DFT results

r²SCAN gives cubic MgTiRuRh (F-43m, #216) a first-neighbor distance r(Mg–Rh) of 2.66 Å, a first-neighbor distance r(Mg–Ru) of 2.66 Å and a first-neighbor distance r(Ti–Ru) of 2.66 Å. r²SCAN+rVV10 predicts that monoclinic Ba3RuO6 (111) (P2_1/c, #14) has a γ_surf of 0.66 J/m^2. r²SCAN predicts that monoclinic KLaP4O12 (P2_1, #4) has a single-crystal elastic constant C44 of 26.1 GPa, a single-crystal elastic constant C55 of 46.1 GPa, a single-crystal elastic constant C66 of 36.8 GPa, a single-crystal elastic constant C15 of -6.1 GPa, a single-crystal elastic constant C25 of -9.1 GPa and a single-crystal elastic constant C35 of -0.8 GPa. LAK predicts that La4PTe2Se (P2/m) has an average DOS within approximately ±0.2 eV of the Fermi level of 0.437 states/eV per atom. r²SCAN predicts that the (10-13) surface of MoN (P63/mmc) has an electron work function of 3.92 eV. As measured, MoN (phase not stated) has a work function of 5.33 eV (capacitor top electrode material). r²SCAN gives orthorhombic Mn3N (Amm2, #38) a magnetization M of 0.00 μB per atom. r²SCAN+rVV10 gives monoclinic C18H12CoN2S2 (P2_1/c, #14) a bulk modulus K of 17 GPa. PBEsol+DMFT gives TaCo2Ni (P4/mmm) a maximum dynamically screened moment of a d shell in the paramagnetic state of 0.257 μB and an instantaneous d-shell moment (maximum over sites) of 1.433 μB. r²SCAN predicts that trigonal MgTiPd2Ga2 (P-3m1, #164) has a R at λ = 450 nm of 46 %, a R at λ = 550 nm of 51 %, a R at λ = 633 nm of 55 % and a R at λ = 650 nm of 54 %. r²SCAN gives tetragonal LiBiCu2F8 (I422, #97) an absolute local spin moment on Cu including SOC of 0.76 μB. PBEsol gives Mn2TiS4 (Cm) (+0.8% biaxial strain in the (001) plane) an average DOS within approximately ±0.2 eV of the Fermi level of 0.735 states/eV per atom, a spin polarisation near the Fermi level of -19.24 %, a largest atomic spin magnetic moment of 1.707 μB, a strain energy of 1.086 meV atom⁻¹ and a mean in-plane stress σ_∥ (positive = tensile) of 1.442 GPa. r²SCAN predicts that hexagonal FeNiP (11-21) (P-62m, #189) (outermost layer NiP, subsurface Fe) has an electron work function of 4.73 eV. r²SCAN with HSE06 band edges predicts that phosphorus-site silicon (Si_P) in orthorhombic Zn7P10 (Fdd2, #43) (16b (0.05, 0.37, 0.6)) has a full width at half maximum of the emission band at 300 K for electron capture at charge 0 of 0.24 eV. HSE06 predicts that a silicon–copper defect pair (Si_Zn–Cu_Zn) in wurtzite ZnO (P6_3mc, #186) has a (2+/+) CTL above the VBM of 1.79 eV and a (2+/+) CTL below the CBM of 0.75 eV. r²SCAN+U predicts that triclinic Sr2CrNpO6 (P-1, #2) has a 3d-projected electron count per Cr site in the occupied bands of 4.1, an occupied Cr 3d band center relative to the valence band maximum of -2.51 eV, a 6d-projected electron count per Np site in the occupied bands of 1.7, an occupied Np 6d band center relative to the valence band maximum of -4.24 eV, a 5f-projected electron count per Np site in the occupied bands of 3.7 and an occupied Np 5f band center relative to the valence band maximum of -1.86 eV. r²SCAN predicts that tetragonal CaSc4Au5 (110) (P4/mmm, #123) has a γ_surf of 1.10 J/m^2. r²SCAN gives orthorhombic Au2Zn3 (100) (Fdd2, #43) (9.2 Å thick layer) an electron work function of 4.68 eV. r²SCAN predicts that orthorhombic ScCr2S4 (Imma, #74) has a spontaneous magnetization of 0.63 T and a spin polarisation at the Fermi level of 100 %. r²SCAN gives tetragonal KRbRuS2Cl4 (I-4m2, #119) (remark: doubtful) a hole effective mass (harmonic mean over directions) of 1.106 m0. r²SCAN gives hexagonal Sc2Ni3Ga (P6_3/mmc, #194) (remark: metallic, and in good metals electrons carry most of the heat) a ratio of bulk modulus to shear modulus of 2.10, a longitudinal wave speed c_L of 5.94 km/s, a transverse acoustic velocity of 3.20 km/s, an average sound velocity of 3.58 km/s, a Debye temperature T_D of 440 K and a theoretical minimum κ_L of 1.2 W m⁻¹ K⁻¹. revPBE0 predicts that tetragonal KNaS (P4/nmm, #129) has a lowest q = 0 optical phonon frequency ν_opt (minus sign if imaginary) of 78.53 cm⁻¹. HSE06 gives N on Te's site in AgCuAl2Te4 (I-4) a (0/−) CTL above the VBM of 0.08 eV and a (0/−) CTL below the CBM of 2.04 eV. HSE06 predicts that trigonal FrRb7O3 (P3m1, #156) has a calculated energy band gap of 0.00 eV. r²SCAN predicts that monoclinic NbW4 (100) (C2/m, #12) has a γ_surf of 3.40 J/m^2. r²SCAN with HSE06 band edges predicts that silicon-site arsenic (As_Si) in trigonal SiC (P3m1, #156) (1b site at fractional coordinates 1/3, 2/3, 0.6, optimal growth conditions for forming this defect) has an energy of formation for net charge +1 with the electron chemical potential at the VBM of 0.09 eV and an energy of formation for net charge 0 with the electron chemical potential at the VBM of 2.67 eV. HSE06 gives trigonal AcScTeO6 (11-20) (P312, #149) (10.7 Å thick layer) a mean NN distance of 1.956 Å, an extent of the slab's atomic coordinates along the surface normal of 9.883 Å and a minimum distance between any two atoms of 1.815 Å. r²SCAN+U gives monoclinic K2Li3FeO4 (P2_1/c, #14) a single-crystal elastic constant C44 of 35.9 GPa, a single-crystal elastic constant C55 of 35.9 GPa, a single-crystal elastic constant C66 of 36.8 GPa, a single-crystal elastic constant C15 of -1.6 GPa, a single-crystal elastic constant C25 of 5.0 GPa and a single-crystal elastic constant C35 of -9.0 GPa. r²SCAN predicts that orthorhombic YPd (210) (Pnma, #62) has a γ_surf of 1.12 J/m^2. r²SCAN gives tetragonal YRh2B2 (I4/mmm, #139) a density of states at the Fermi energy of 0.25 per eV per atom. r²SCAN gives rhombohedral Zr3VSe6 (R-3, #148) a density of states at the Fermi energy of 0.40 per eV per atom. r²SCAN predicts that orthorhombic LaNi2Al5 (Immm, #71) has a ⟨ε_2^inter⟩ (800–2500 nm) of 26. r²SCAN+rVV10 predicts that monoclinic RbAgHgSe2 (C2/m, #12) has a 4p-projected electron count per Rb site in the occupied bands of 6.0, an occupied Rb 4p band center relative to the valence band maximum of -11.38 eV, a 4d-projected electron count per Ag site in the occupied bands of 9.8, an occupied Ag 4d band center relative to the valence band maximum of -3.78 eV, a 5d-projected electron count per Hg site in the occupied bands of 9.9 and an occupied Hg 5d band center relative to the valence band maximum of -7.18 eV.